Simulation summary

Hf4 S9 Se1 Sn1 in P3m1 / SevenNet-l3i5+D3(BJ) (machine-learned potential) / volume of the unit cell: 330.0 Å³ / number of atoms in the cell: 15 / volume per atom: 22.00 Å³
MoNi3Ga2 in P4/mmm / r²SCAN / unit cell volume: 73.35 Å³ / number of atoms in the cell: 6
Al1 Au1 In1 in F-43m / SevenNet-0 (machine-learned potential) / unit cell volume: 261.1 Å³ / number of atoms in the cell: 12
B2 Ir3 Zn1 in I-4m2 / r²SCAN / volume of the conventional unit cell: 141.4 Å³ / number of formula units Z: 2
C3 Fe1 N3 Rb1 in R3m / r²SCAN / volume of the unit cell (hexagonal axes, 24 atoms): 369.8 Å³
F1 H2 La1 in P4/mmm / PBEsol / cell volume (4 atoms): 97.66 Å³
cubic CdTe / PBE / cell volume: 286.9 Å³ / number of atoms in the cell: 8
Ga1 In1 O4 Zn1 in R3m / optB88-vdW / unit cell volume (hexagonal axes, 21 atoms): 256.5 Å³
As1 Br1 Se1 in P2_1/m / vdW-DF-cx / volume of the conventional unit cell: 156.2 Å³ / number of atoms in the cell: 6
Bi1 Li2 Te4 Y1 in P2/m / PBEsol / cell volume (Z = 1): 224.6 Å³
VMoCu2Al2 in P4mm / PBEsol / cell volume V: 80.95 Å³ / number of formula units Z: 1 / volume per atom: 13.49 Å³
O2 Sr1 Zn1 in Pnma / PBEsol / unit-cell volume: 216.3 Å³ / number of atoms in the cell: 16